DFT results

the RPA on formation and cohesion (on r²SCAN's orbitals) gives monoclinic manganese niobium sulfide Mn2NbS6 in C2/m, No. 12 a cohesive energy by the RPA of 3.93 eV per atom.